Within r2SCAN+rVV10, cubic CdF2 is found to have a unit cell volume of 155.9 Å³ and a number of atoms in the cell of 12.
Within r²SCAN, Pd5NbSi (space group Cmmm) is found to have a cell volume V of 213.9 Å³ and a number of atoms in the cell of 14.
Within GGA-PBEsol, Pt5NiPd2Fe2 (space group P1) is found to have a unit cell volume of 139.1 Å³ and a number of formula units Z of 1.
Within PET-OMAD-S (machine-learned potential), PtLuSi (space group Pnma) is found to have a cell volume V (12 atoms) of 209.5 Å³ and a volume per atom of 17.46 Å³.
GeZrTa2O8 (space group P-4m2) was studied in MACE-MPA-0 (machine-learned potential), where its volume of the unit cell (12 atoms) equals 137.4 Å³ and its volume per atom equals 11.45 Å³.
MoW11Zn12O48 (space group C2) was studied in r2SCANh, where its volume of the conventional unit cell (144 atoms) equals 1568 Å³.
Within HSE, GeSi3O5 (space group Cmc21) is found to have a cell volume V of 713.2 Å³ and a number of formula units Z of 4.
Na2AlBS4 (space group I-4) was studied in r2SCAN+rVV10, where its unit cell volume (16 atoms) equals 307.5 Å³.
Within r2SCAN+rVV10, Bi2InSbS2Te4 (space group Pm) is found to have a unit cell volume (10 atoms) of 307.2 Å³.
Within r²SCAN, Sr2GeO4 (space group I4/mmm) is found to have a unit cell volume of 182.5 Å³ and a number of atoms in the cell of 14.
Ga3VNb4 (space group I4/mcm) was studied in r²SCAN, where its cell volume (Z = 4) equals 518.0 Å³.
RbCsS2 (space group Imm2) was studied in AM05, where its volume of the unit cell equals 312.3 Å³, its number of atoms in the cell equals 8 and its volume per atom equals 39.04 Å³.
Within B3LYP, CuK2Br (space group Cmcm) is found to have a volume of the unit cell (16 atoms) of 611.2 Å³.
Within r²SCAN, Mo5W7 (space group Cmmm) is found to have a cell volume V of 379.2 Å³ and a number of atoms in the cell of 24.
Within r²SCAN, Tl2GaTiAs3O12 (space group P213) is found to have a cell volume (76 atoms) of 1055 Å³ and a volume per atom of 13.88 Å³.
NiCu3Pd4Mn (space group Fmm2) was studied in GGA-PBEsol, where its volume of the unit cell (Z = 4) equals 464.6 Å³ and its volume per atom equals 12.91 Å³.
Within r2SCAN+rVV10, C13H17NO4S (space group P21) is found to have a unit cell volume (Z = 2) of 646.6 Å³.
Within PET-MAD-S 1.6 (machine-learned potential), GeSn2N4 (space group P21/m) is found to have a unit-cell volume of 213.6 Å³ and a number of atoms in the cell of 14.
Ba2NiFe10Sn2O22 (space group P-3m1) was studied in r2SCAN+U, where its volume of the conventional unit cell equals 437.0 Å³ and its number of atoms in the cell equals 37.
Within r2SCAN+U+rVV10, K2PbVCl8 (space group P2/m) is found to have a unit cell volume (12 atoms) of 353.0 Å³.
Pb6Co4Mn (space group Cm) was studied in r²SCAN, where its cell volume V (22 atoms) equals 469.3 Å³.
Within r²SCAN, AgCs5Cl4 (space group P4/mmm) is found to have a cell volume V of 369.2 Å³ and a number of formula units Z of 1.
Within EAM (force field), Pt (space group Fm-3m) is found to have a unit cell volume of 62.84 Å³, a number of atoms in the cell of 4 and a volume per atom of 15.71 Å³.
Within PET-OMat-S (machine-learned potential), SrAgMnAs2 (space group I-4m2) is found to have a unit cell volume of 222.5 Å³ and a number of formula units Z of 2.
In2AgLiTe4 (space group I-42m) was studied in HSEsol, where its unit cell volume equals 516.0 Å³ and its number of atoms in the cell equals 16.
Within GGA-PBEsol, Ga2CdZr (space group P4/mmm) is found to have a conventional cell volume (4 atoms) of 71.18 Å³.
Mo3Cr4 (space group C2/m) was studied in GGA-PBEsol, where its unit-cell volume equals 182.8 Å³ and its number of formula units Z equals 2.
NdGeSbO6 (space group P312) was studied in r²SCAN, where its unit-cell volume (9 atoms) equals 116.1 Å³.
Sr2SmIn (space group Fm-3m) was studied in GGA-PBE, where its cell volume (16 atoms) equals 610.6 Å³.
PdO (space group F-43m) was studied in r²SCAN, where its unit-cell volume equals 112.8 Å³ and its number of atoms in the cell equals 8.
CaLaRh2Si2 (space group P4/nmm) was studied in r2SCAN+rVV10, where its unit cell volume equals 241.3 Å³ and its number of atoms in the cell equals 12.
WCCl (space group Pmmn) was studied in r2SCAN+rVV10, where its unit-cell volume equals 100.4 Å³, its number of formula units Z equals 2 and its volume per atom equals 16.74 Å³.